Computed values

| Compound | Space group | Functional | Threshold energy for direct absorption of 1 per micrometer [eV] | Calculated absorption edge offset above Eg [eV] | Threshold energy for direct absorption of 10 per micrometer [eV] | Absorption coefficient at 589 nm from direct transitions [per μm] | Maximum theoretical PV efficiency for a 0.5-micrometer-thick absorber (direct absorption only) [%] |
|---|---|---|---|---|---|---|---|
| Sr2LaCu2GaO7 | Ima2 | r2SCAN shifted to the HSE06 gap | 3.16 | 0.50 | 3.41 | 0.00 | 2.5 |